crystal	symmetry	system	functional	remark	result	lab value
paraguanajuatite (dibismuth triselenide)	-	bismuth-site tin (SnBi)	r2SCAN+rVV10 with HSE06 band edges	further charges may be stable	emission width at 300 K (hole capture at charge -1) 0.26 eV	-
monoclinic Li2ErTmS4	P2/m, No. 10	-	r2SCAN shifted to the HSE06 gap	-	refractive index at 589 nm (perpendicular to the bc plane) 2.35; refractive index at 589 nm (along b) 2.47; refractive index at 589 nm (along c) 2.47	-
orthorhombic nitrosyl fluoride	Pnma, No. 62	-	r2SCAN+rVV10	-	density 2.10 g/cm³; energy above competing phases -11 meV/atom; cohesive energy 3.32 eV/atom	NOF (solid): density = 1.719 g/cm³ (solid, below melting point)
monoclinic ZnPt2Si2	C2/m, No. 12	-	DFT (PBEsol)	-	phonon-limited resistivity at 300 K 23.3 μΩ cm	-
trigonal Cs2NaMnH6	P-3m1, No. 164	+3% biaxial strain in the (0001) plane, other dimensions held	AM05	-	net moment 0.20 μB/atom	-
Dy2CN2O2	P-3m1	on the lattice of La2CN2O2	r2SCAN meta-GGA	-	largest spin moment on one atom 4.836 μB	-
monoclinic Ca2MnTaO6	P21/m, No. 11	-	r2SCAN+U	-	shear modulus 85.4 GPa; Young's modulus 217 GPa; Poisson ratio 0.27; density 5.80 g/cm³; hydrostatic bulk modulus 156 GPa; universal anisotropy index 0.30	CaMn0.5Ta0.5O3 (alloy, orthorhombic perovskite, Pnma): density = 5.811 g/cm³ (X-ray density)
MgZr2Pd2	P4/mbm	-	r2SCAN meta-GGA	-	quadrupole coupling size (Zr) 23.0 MHz; highest NQR line (Zr) 6.83 MHz; field gradient Vzz (Pd) 10.1 ×10²¹ V/m²; field gradient's asymmetry (Pd) 0.05; quadrupole coupling size (Pd) 161 MHz; highest NQR line (Pd) 48.4 MHz	-
triclinic ScPSe3S	P-1, No. 2	selenium-site bromine (BrSe), site 2i at 0.41 0.26 0.37, in the growth that favours it most	r2SCAN+rVV10 with HSE06 band edges	-	formation energy with Fermi level at valence band top (charge +1) 0.19 eV; formation energy with Fermi level at valence band top (charge 0) 1.40 eV; formation energy with Fermi level at valence band top (charge -1) 2.78 eV	-
zinc-blende SiGe	-	germanium vacancy complexed with the oxygen interstitial (V_Ge–O_i), an ordered alloy	HSE06 hybrid DFT	v_Ge–O_i(-2) can rearrange into a lower defect; the host may rearrange around v_Ge–O_i(-2); v_Ge–O_i can rearrange into a lower defect; v_Ge(-2) can rearrange into a lower defect	binding energy (positive if they attract) (v_Ge(-2) + O_i(0) → v_Ge–O_i(-2)) 2.48 eV	-
tetragonal Ti2FePtSb2(1 1 0) surface	I-42d, No. 122	8.5 Å film	MACE-MPA-0 (machine-learned potential)	-	surface energy 1.41 J/m2	-
cubic TiCoPdSn	F-43m, No. 216	-	r2SCAN meta-GGA	-	electrons per atom (filled shells, Sn 5s) 1.3; band centre from the Fermi level (filled shells, Sn 5s) -9.12 eV; electrons per atom (filled shells, Sn 5p) 3.2; band centre from the Fermi level (filled shells, Sn 5p) -4.30 eV	-
orthorhombic BaY2Te4	Pnma, No. 62	tellurium vacancy (VTe), site 4c at 0.37 0.25 0.53, in the growth that favours it most	r2SCAN+rVV10 with HSE06 band edges	further charges may be stable	formation energy with Fermi level at valence band top (charge +2) -0.64 eV; formation energy with Fermi level at valence band top (charge +1) 0.66 eV; formation energy with Fermi level at valence band top (charge 0) 2.04 eV	-
FrSnSb	P63mc	-	r2SCAN+rVV10	-	electron density of states mass 0.19 m_e; effective density of conduction states at 300 K 2.1e+18 per cm³; distance to the next conduction band 0.45 eV; hole mass 0.21 m_e; hole density of states mass 0.68 m_e; effective density of valence states at 300 K 1.4e+19 per cm³	-
tetragonal Sr2SeS	P4/nmm, No. 129	-	r2SCAN+rVV10	-	mean electron mass 0.41 m_e	-
trigonal Ca2Mg(CO3)3	P31c, No. 159	-	r2SCAN meta-GGA	-	calculated band gap 5.36 eV	-
monoclinic C4H4BrN2NaO3	C2/c, No. 15	nitrogen vacancy (VN), site 8f at 0.25 0.49 0.99	r2SCAN+rVV10 with HSE06 band edges	-	zero phonon line (electron capture at charge +1) 2.98 eV; relaxation energy (electron capture at charge +1) 1.12 eV; mean phonon energy (electron capture at charge +1) 160 meV; classical barrier to nonradiative capture (electron capture at charge +1) 0.77 eV; emission peak if radiative (electron capture at charge +1) 1.86 eV; emission width at 300 K (electron capture at charge +1) 1.00 eV	-
orthorhombic CaMgSnO4	Imma, No. 74	at 300 K	r2SCAN meta-GGA	-	frequency below which heat is carried (50%) 72 cm-1; frequency below which heat is carried (90%) 205 cm-1	-
hexagonal GdYAl6	P-6m2, No. 187	-	r2SCAN meta-GGA	-	plasma frequency 3.74 eV; rms Fermi velocity 5.82 ×10⁵ m/s; resistivity times mean free path 22.1 ×10⁻¹⁶ Ω m²; lowest plasma frequency 2.80 eV; highest plasma frequency 5.12 eV; resistivity times mean free path along best axis 12.1 ×10⁻¹⁶ Ω m²	-
monoclinic Cu2NiO4	C2/m, No. 12	-	r2SCAN+U	elastically unstable	density 5.46 g/cm³	-
monoclinic SrCaLaSbO6	Pc, No. 7	at 600 K	r2SCAN meta-GGA	-	frequency below which heat is carried in 100 nm grains (50%) 55 cm-1; frequency below which heat is carried in 100 nm grains (90%) 167 cm-1	-
TiPd12Bi3	P4/mmm	-	r2SCAN meta-GGA	-	permittivity at 633 nm (ε1) -0.30; permittivity at 633 nm (ε2) 36	-
CaScIn4O8	R3m	-	r2SCAN meta-GGA	-	bulk modulus 139 GPa	-
Sc2ZrZnN	P4/mmm	(101) surface, ending in half a plane of ScZr over ScZnN	r2SCAN meta-GGA	-	outer atoms move out from slab middle (Zr) -0.53 Å; outer atoms move out from slab middle (Sc) -0.44 Å	-
tetragonal AuSnBi2	P4/nmm, No. 129	-	HSE03	-	density of states within about 0.4 eV of the Fermi level 0.500 states/eV per atom	-
cubic FeCo2Pb	Fm-3m, No. 225	-	WC	doubtful: it includes the strain energy of another functional's geometry	energy of formation 0.33 eV/atom	-
rhombohedral V3Mn2Al2	R-3m, No. 166	-	r2SCAN meta-GGA	-	quadrupole coupling size (Al) 2.63 MHz; highest NQR line (Al) 0.788 MHz	-
SnSe on MgAl2S4	-	-	r2SCAN+rVV10 with HSE06 band edges	this method failed a lab check: barrier for holes	hole barrier from the lower sheet into the upper -1.31 eV	-
tetragonal MnSn4	I4/mmm, No. 139	-	r2SCAN+rVV10	-	largest atomic moment 3.68 μB; magnetisation 0.32 T; size of the spin polarisation at Fermi level 18 %; lead of parallel spins over the best other order 29 meV per magnetic atom	-
tetragonal Cu2BeGeTe4	I-4, No. 82	-	r2SCAN+rVV10 and r2SCAN	-	largest shear thickness coupling k2 0.2 %; largest clamped film e31f 0.12 C/m²; largest harvesting figure 0.1 GPa	-
orthorhombic V2GaGe2	Cmce, No. 64	-	r2SCAN meta-GGA	-	energy of formation -0.24 eV/atom	-
2H graphite (carbon)	-	+3.6% shear strain between [11-20] and [0001]	BEEF-vdW	doubtful: it relaxed to a cell whose proportions differ from the given one's by over 8%	lowest optical phonon at the zone centre (negative if imaginary) 26.61 cm⁻¹	-